Simulation summary

| formula | space group | theory | result |
|---|---|---|---|
| Al4Co2AgRu | I4/mmm | r2SCAN | unit cell volume 205.4 Å³; number of atoms in the cell 16; volume per atom 12.84 Å³ |
| FeMnSe2I | I41/amd | r²SCAN+rVV10 | cell volume V 1886 Å³; number of formula units Z 16 |
| PdAg2 | P4/mmm | r²SCAN+rVV10 | unit cell volume 96.60 Å³; number of atoms in the cell 6; volume per atom 16.10 Å³ |
| LaBaNaTe3 | Cmcm | PBE | unit cell volume 885.8 Å³; number of formula units Z 4; volume per atom 36.91 Å³ |
| PbAu3Mg2Pr3 | Amm2 | r2SCAN | volume of the unit cell (Z = 2) 449.1 Å³; volume per atom 24.95 Å³ |
| Cd2MgTe3 | Cc | r²SCAN+rVV10 | unit cell volume (24 atoms) 821.3 Å³ |
| ZnCuLi3Hf | R3m | HSE06 | conventional cell volume (hexagonal axes, 18 atoms) 266.8 Å³ |
| Ni6BSn2 | P-62m | MACE-MPA-0 (machine-learned potential) | volume of the conventional unit cell (Z = 1) 113.2 Å³; volume per atom 12.58 Å³ |
| RhK2CsF6 | F-43m | r2SCAN | cell volume (Z = 4) 717.6 Å³ |
| HfSiO4 | P63mc | MACE-MPA-0 (machine-learned potential) | unit cell volume (12 atoms) 281.1 Å³ |
| AuLuO2 | P63/mmc | PBEsol | cell volume 123.0 Å³; number of atoms in the cell 8 |
| Mg3Hg3S5Se | P3m1 | PBEsol+U | volume of the conventional unit cell 294.8 Å³; number of atoms in the cell 12 |
| SnAgDy | P63mc | r2SCAN | volume of the conventional unit cell (6 atoms) 141.6 Å³ |
| TiNb3 | P2/m | PBE | volume of the conventional unit cell 71.45 Å³; number of atoms in the cell 4; volume per atom 17.86 Å³ |
| InGaS3 | R32 | r2SCAN | volume of the unit cell (hexagonal axes) 606.3 Å³; number of formula units Z 6 |
| AlCu3 | R-3m | HSE06 | volume of the conventional unit cell (hexagonal axes, 12 atoms) 154.1 Å³ |